Compound & Symmetry & Case & measured & Theory & Remark & Computed energy band gap [eV] \\
\hline
RhBO3 & R-3c & - & - & r²SCAN & - & 1.58 \\
Ga$_2$Na$_2$OSe$_3$ & No. 5 & -0.5% uniaxial strain parallel to [010] & - & PBEsol+D3(BJ) & - & 1.67 \\
HgCd2S3 & Cc & - & - & DD-r2SCANH with spin-orbit coupling & - & 1.79 \\
NpO$_8$Rb$_3$Ti$_2$ & No. 164 & - & - & HSE06 & - & 2.80 \\
Ge$_5$Si$_3$ & No. 160 & +2.4% uniaxial strain parallel to [11-20] & - & HSEsol & - & 0.73 \\
Ag$_2$GaS$_4$Zn & No. 82 & - & - & r²SCAN & - & 0.00 \\
As$_2$CaLi$_4$ & No. 166 & - & - & HSE06 & - & 1.55 \\
Ge$_2$H$_4$O$_2$SSe & No. 7 & at 3 gigapascals & - & LDA & - & 2.07 \\
La2OTe2 & Ibam & - & - & evGW0@r2SCAN & - & 1.00 \\
zinc-blende InP & - & under biaxial strain of -2.25% in the (110) plane, other dimensions fixed & unstrained InP (zincblende, F-43m): band gap 1.41 eV (0 K) & CAM-B3LYP & - & 4.01 \\
Br$_4$NbOTl & No. 5 & +5.4% [010]/[100] shear strain & - & r2SCAN+rVV10 & - & 1.29 \\
P$_2$PbSi & No. 122 & - & - & HSE06+D3 & - & 0.40 \\
TeY$_5$ & - & slab cut parallel to the (110) plane, t ≈ 13 Å, outermost Y atoms replaced with La & - & HSE06 & - & 0.00 \\
Ag$_2$CrO$_4$ & No. 70 & - & Ag2CrO4 (Pnma): band gap 1.8 eV & HSE06 & - & 1.66 \\
Li2Pd3O4 & Immm & - & - & r²SCAN & - & 0.58 \\
Pb$_x$Ge$_{1-x}$Se (x = 0.622) & No. 225 & random mixed crystal & - & HSE06 & The cell didn't keep the structure that is given, since the atoms of one kind of site moved 0.12 Å together, so its values are those of a distorted form & 1.08 \\